DFT results

RuCo<sub>3</sub>Ta<sub>2</sub> [R-3m] by PBEsol → volume of the unit cell (hexagonal axes) 232.9 Å³, number of atoms in the cell 18
HgCdSiSe<sub>4</sub> [I-4] by PBEsol → unit cell volume 355.7 Å³, number of formula units Z 2
Gd4TeSeS4 [No. 10] by r2SCAN+D3 → conventional cell volume 258.2 Å³, number of formula units Z 1, volume per atom 25.82 Å³
CdSnSeTe [P4mm] by PBEsol → conventional cell volume (Z = 1) 107.8 Å³
AlB<sub>3</sub>N<sub>4</sub> [Amm2] by PBEsol → cell volume V (Z = 2) 112.3 Å³
In<sub>6</sub>Ti<sub>6</sub>P<sub>2</sub>N [C2/m] by PBEsol → cell volume V (30 atoms) 554.6 Å³, volume per atom 18.49 Å³
CaPtGe2 [Cmcm] by r2SCAN+rVV10 → cell volume 622.7 Å³, number of formula units Z 8
NbFeRa<sub>2</sub>O<sub>6</sub> [P6<sub>3</sub>mc] by r2SCAN → volume of the conventional unit cell 295.2 Å³, number of formula units Z 2, volume per atom 14.76 Å³
AlTaO4 [Cmmm] by r2SCAN → unit-cell volume 123.8 Å³, number of formula units Z 2
Cr2Ta2C3 [C2/m] by HSE06 → unit cell volume (14 atoms) 149.3 Å³
LaB6 [Pm-3m] by LDA → conventional cell volume 69.04 Å³, number of formula units Z 1
RhTi<sub>2</sub> [Fd-3m] by r2SCAN → cell volume 362.3 Å³, number of formula units Z 8